First-principles data

With r²SCAN, we obtain for V₂PaSi₂C (space group I4/mmm) a net magnetic moment μ of 0.00 μB per atom.
With r2SCAN+U, we obtain for WFeO₄ (space group Pbcn) a net magnetic moment μ of 0.00 μB per atom.
Calculations on Ta₃N (space group P6₃22) with r²SCAN yield a net magnetic moment μ of 0.00 μB per atom.
With r2SCAN+rVV10, we obtain for AlSiTe (space group R-3m) a net magnetic moment μ of 0.00 μB per atom.
With r²SCAN, we obtain for O'3-NiNaO₂ (space group C2/m) (remark: the magnetic order is undecided) a net magnetic moment μ of 0.25 μB per atom.
Calculations on Al₃MnTiHf₂ (space group P6mm) (-1% [112̄0] uniaxial strain) with PBEsol yield a net magnetic moment μ of 0.16 μB per atom.
Calculations on Y2ScNi9 (space group R-3m) (at 3 GPa) with PBEsol yield a net magnetic moment μ of 0.02 μB per atom.
With r²SCAN, we obtain for Ru₂KO₈ (space group C2/m) a net magnetic moment μ of 0.09 μB per atom.
With r²SCAN, we obtain for MgTiGa2 (space group P4/mmm) a net magnetic moment μ of 0.00 μB per atom.
With HSE06, we obtain for the (010) surface of Y2CrMnO6 (space group P21/c) (11.3 Å film) (remark: not the ground state) a net magnetic moment μ of 0.70 μB per atom.
Calculations on BiPtLa₃ (space group Cmcm) with r2SCAN+rVV10 yield a net magnetic moment μ of 0.13 μB per atom.
With PBEsol, we obtain for CoU₂S₅ (space group C2/c) (+3% biaxial strain parallel to (001)) a net magnetic moment μ of 0.60 μB per atom.
With r²SCAN, we obtain for Sn₃Ca₅H (space group I4/mcm) a net magnetic moment μ of 0.07 μB per atom.
With r²SCAN, we obtain for Al₂Ba₃Sb₄ (space group Pnnm) a net magnetic moment μ of 0.00 μB per atom.
Calculations on Al₄CuZnO₈ (space group F4̄3m) with sX-LDA yield a net magnetic moment μ of 0.07 μB per atom.
Calculations on Tl3CrU2S6 (space group C2/m) with r2SCAN+rVV10 yield a net magnetic moment μ of 0.75 μB per atom.
Calculations on PuCa₂RbCl₈ (space group P2/m) with r2SCAN+rVV10 yield a net magnetic moment μ of 0.42 μB per atom.
With r2SCAN+rVV10, we obtain for K2USb2Se6 (space group C2/m) a net magnetic moment μ of 0.00 μB per atom.
Calculations on Mn₅CuAg₆F₃₆ (space group P1̄) with r2SCAN+U (remark: the magnetic order is undecided) yield a net magnetic moment μ of 0.21 μB per atom.
With r2SCAN+rVV10, we obtain for Mo₂TbCsO₈ (space group Pccm) (remark: 4f moments left out) a net magnetic moment μ of 0.00 μB per atom.
With vdW-DF-C09, we obtain for the (001) surface of CoCu8 (space group I4/mmm) (7.1 Å film) a net magnetic moment μ of 0.12 μB per atom.
Calculations on Cu2CoBr4 (space group I-42m) with PBEsol yield a net magnetic moment μ of 0.43 μB per atom.
With r²SCAN, we obtain for Ti6RhPd (space group Cmmm) a net magnetic moment μ of 0.00 μB per atom.
Calculations on ScZn₃K₂F₁₂ (space group R3̄m) with r²SCAN yield a net magnetic moment μ of 0.00 μB per atom.